Simulation summary

MnSeS (space group #12) by r2SCAN+rVV10 -> field gradient Vzz (Se) 1.97 ×10²¹ V/m², field gradient's asymmetry (Se) 0.81, field gradient Vzz (S) -2.91 ×10²¹ V/m², field gradient's asymmetry (S) 0.01, quadrupole coupling size (S) 4.89 MHz, highest NQR line (S) 2.44 MHz
ScRhSn (space group #189) by r²SCAN -> field gradient Vzz (Sc) 1.46 ×10²¹ V/m², field gradient's asymmetry (Sc) 0.26, quadrupole coupling size (Sc) 7.75 MHz, highest NQR line (Sc) 1.65 MHz, field gradient Vzz (Sn) 13.8 ×10²¹ V/m², field gradient's asymmetry (Sn) 0.43
Sb$_{2}$Te$_{2}$Se (space group #160) by r2SCAN+rVV10 -> field gradient Vzz (Se) -8.12 ×10²¹ V/m², field gradient's asymmetry (Se) 0.00
MoCrNiIr (space group #47) by r²SCAN -> field gradient Vzz (Mo) 2.52 ×10²¹ V/m², quadrupole coupling size (Mo) 1.34 MHz, highest NQR line (Mo) 0.399 MHz, field gradient Vzz (Cr) -2.40 ×10²¹ V/m², field gradient's asymmetry (Cr) 0.29
YNiZn (space group #189) by r²SCAN -> field gradient Vzz (Y) 1.02 ×10²¹ V/m², field gradient's asymmetry (Y) 0.69, field gradient Vzz (Zn) 1.66 ×10²¹ V/m², field gradient's asymmetry (Zn) 0.77, quadrupole coupling size (Zn) 4.90 MHz, highest NQR line (Zn) 1.35 MHz
MnFeB$_{2}$ (space group #31) by r²SCAN -> field gradient Vzz (Mn) 1.76 ×10²¹ V/m², field gradient's asymmetry (Mn) 0.52, quadrupole coupling size (Mn) 14.1 MHz, highest NQR line (Mn) 4.02 MHz, field gradient Vzz (Fe) 1.16 ×10²¹ V/m², field gradient's asymmetry (Fe) 0.75
LuNiGa$_{2}$ (space group #63) by r²SCAN -> field gradient Vzz (Lu) -11.3 ×10²¹ V/m², field gradient's asymmetry (Lu) 0.86, quadrupole coupling size (Lu) 952 MHz, highest NQR line (Lu) 188 MHz, field gradient Vzz (Ni) 3.11 ×10²¹ V/m², field gradient's asymmetry (Ni) 0.50
HfTiZn (space group I4mm) by r²SCAN -> field gradient Vzz (Hf) 3.05 ×10²¹ V/m², field gradient's asymmetry (Hf) 0.00, quadrupole coupling size (Hf) 249 MHz, highest NQR line (Hf) 53.3 MHz, field gradient Vzz (Ti) 0.15 ×10²¹ V/m², field gradient's asymmetry (Ti) 0.00
nickel gallium sulfide (NiGa$_{2}$S$_{4}$) (space group #5) by r²SCAN -> field gradient Vzz (Ni) 6.69 ×10²¹ V/m², field gradient's asymmetry (Ni) 0.69, quadrupole coupling size (Ni) 26.2 MHz, highest NQR line (Ni) 14.1 MHz, field gradient Vzz (Ga) -0.60 ×10²¹ V/m², field gradient's asymmetry (Ga) 0.84
C14H12ClNO2 (space group P-1) by r2SCAN+rVV10 -> field gradient Vzz (N) -7.58 ×10²¹ V/m², field gradient's asymmetry (N) 0.24, quadrupole coupling size (N) 3.75 MHz, highest NQR line (N) 3.03 MHz, field gradient Vzz (Cl) 34.6 ×10²¹ V/m², field gradient's asymmetry (Cl) 0.12
BaCdAs$_{2}$O$_{7}$ (space group #2) by r²SCAN -> field gradient Vzz (Ba) 10.5 ×10²¹ V/m², field gradient's asymmetry (Ba) 0.95, quadrupole coupling size (Ba) 59.9 MHz, highest NQR line (Ba) 34.1 MHz, field gradient Vzz (Cd) 10.6 ×10²¹ V/m², field gradient's asymmetry (Cd) 0.29
BaAg$_{2}$ScSe$_{4}$ (space group #23) by r2SCAN+rVV10 -> field gradient Vzz (Ag) -7.82 ×10²¹ V/m², field gradient's asymmetry (Ag) 0.84, field gradient Vzz (Ba) -2.86 ×10²¹ V/m², field gradient's asymmetry (Ba) 0.26, quadrupole coupling size (Ba) 16.3 MHz, highest NQR line (Ba) 8.26 MHz
Sr$_{3}$In$_{2}$Al$_{2}$ (space group #71) by r²SCAN -> field gradient Vzz (In) 11.1 ×10²¹ V/m², field gradient's asymmetry (In) 0.39, quadrupole coupling size (In) 208 MHz, highest NQR line (In) 34.2 MHz, field gradient Vzz (Al) 1.65 ×10²¹ V/m², field gradient's asymmetry (Al) 0.24
Na$_{3}$SbF$_{6}$ (space group #14) by r²SCAN -> field gradient Vzz (Sb) 2.40 ×10²¹ V/m², field gradient's asymmetry (Sb) 0.95, quadrupole coupling size (Sb) 31.4 MHz, highest NQR line (Sb) 8.38 MHz
RbSrSiO$_{3}$(OH) (space group #4) by r²SCAN -> field gradient Vzz (Si) 3.92 ×10²¹ V/m², field gradient's asymmetry (Si) 0.29
Ag$_{2}$Mg$_{2}$SeO$_{6}$ (space group #12) by r²SCAN -> field gradient Vzz (Ag) -17.9 ×10²¹ V/m², field gradient's asymmetry (Ag) 0.12, field gradient Vzz (Mg) 1.20 ×10²¹ V/m², field gradient's asymmetry (Mg) 0.03, quadrupole coupling size (Mg) 5.78 MHz, highest NQR line (Mg) 1.73 MHz
La3Cu2Sn2 (space group Immm) by r²SCAN -> field gradient Vzz (Cu) 7.29 ×10²¹ V/m², field gradient's asymmetry (Cu) 0.13, quadrupole coupling size (Cu) 38.8 MHz, highest NQR line (Cu) 19.4 MHz, field gradient Vzz (Sn) -4.85 ×10²¹ V/m², field gradient's asymmetry (Sn) 0.47
YbNiIn$_{4}$ (space group #63) by r²SCAN -> field gradient Vzz (Ni) -1.07 ×10²¹ V/m², field gradient's asymmetry (Ni) 0.84, quadrupole coupling size (Ni) 4.19 MHz, highest NQR line (Ni) 2.33 MHz
Th6AsP2S3 (space group C2/m) by r²SCAN -> field gradient Vzz (As) 0.73 ×10²¹ V/m², field gradient's asymmetry (As) 0.11, quadrupole coupling size (As) 5.46 MHz, highest NQR line (As) 2.74 MHz, field gradient Vzz (P) 0.28 ×10²¹ V/m², field gradient's asymmetry (P) 0.21
Sr$_{3}$Co$_{2}$O$_{7}$ (space group #139) by r2SCAN+U -> field gradient Vzz (Co) 14.5 ×10²¹ V/m², field gradient's asymmetry (Co) 0.00, quadrupole coupling size (Co) 147 MHz, highest NQR line (Co) 31.5 MHz
Mn$_{2}$Ti$_{3}$O$_{8}$ (space group #12) by r2SCAN+U -> field gradient Vzz (Mn) -1.45 ×10²¹ V/m², field gradient's asymmetry (Mn) 0.61, quadrupole coupling size (Mn) 11.6 MHz, highest NQR line (Mn) 3.27 MHz
Y3MgIn (space group Cmcm) by r²SCAN -> field gradient Vzz (Mg) -0.42 ×10²¹ V/m², field gradient's asymmetry (Mg) 0.06, quadrupole coupling size (Mg) 2.00 MHz, highest NQR line (Mg) 0.599 MHz, field gradient Vzz (In) -0.18 ×10²¹ V/m², field gradient's asymmetry (In) 0.79
YNiP (space group P63/mmc) by r²SCAN -> field gradient Vzz (Y) -1.35 ×10²¹ V/m², field gradient's asymmetry (Y) 0.00, field gradient Vzz (Ni) 5.05 ×10²¹ V/m², field gradient's asymmetry (Ni) 0.00, quadrupole coupling size (Ni) 19.8 MHz, highest NQR line (Ni) 9.89 MHz
Cs$_{2}$SrCaF$_{6}$ (space group #123) by r²SCAN -> field gradient Vzz (Cs) 0.039 ×10²¹ V/m², field gradient's asymmetry (Cs) 0.00, quadrupole coupling size (Cs) 0.0032 MHz, highest NQR line (Cs) 0.0007 MHz, field gradient Vzz (Sr) 4.52 ×10²¹ V/m², field gradient's asymmetry (Sr) 0.00
BaPtAuAl5 (space group Imm2) by r²SCAN -> field gradient Vzz (Ba) 12.5 ×10²¹ V/m², field gradient's asymmetry (Ba) 0.22, quadrupole coupling size (Ba) 71.6 MHz, highest NQR line (Ba) 36.1 MHz
RbNaZrBr$_{6}$ (space group #163) by r2SCAN+rVV10 -> field gradient Vzz (Rb) -0.32 ×10²¹ V/m², field gradient's asymmetry (Rb) 0.00, quadrupole coupling size (Rb) 1.03 MHz, highest NQR line (Rb) 0.517 MHz, field gradient Vzz (Na) 0.14 ×10²¹ V/m², field gradient's asymmetry (Na) 0.00
AlCr$_{3}$VSe$_{8}$ (space group #160) by r²SCAN -> field gradient Vzz (Al) 0.04 ×10²¹ V/m², field gradient's asymmetry (Al) 0.00, quadrupole coupling size (Al) 0.147 MHz, highest NQR line (Al) 0.044 MHz, field gradient Vzz (Cr) -0.95 ×10²¹ V/m², field gradient's asymmetry (Cr) 0.94
LaRhGa (space group #62) by r²SCAN -> field gradient Vzz (Ga) -5.28 ×10²¹ V/m², field gradient's asymmetry (Ga) 0.70, quadrupole coupling size (Ga) 21.8 MHz, highest NQR line (Ga) 11.8 MHz
RaHfSi3O9 (space group P-6c2) by r²SCAN -> field gradient Vzz (Si) 2.76 ×10²¹ V/m², field gradient's asymmetry (Si) 0.53
Y$_{2}$GaAlC (space group #123) by r²SCAN -> field gradient Vzz (C) 1.59 ×10²¹ V/m², field gradient's asymmetry (C) 0.00
Cs$_{3}$Ca$_{2}$PuCl$_{9}$ (space group #164) by r2SCAN+U -> field gradient Vzz (Ca) 0.039 ×10²¹ V/m², field gradient's asymmetry (Ca) 0.00, quadrupole coupling size (Ca) 0.038 MHz, highest NQR line (Ca) 0.008 MHz
LiMn(HPO$_{4}$)$_{2}$ (space group #18) by r2SCAN+U -> field gradient Vzz (P) 2.75 ×10²¹ V/m², field gradient's asymmetry (P) 0.43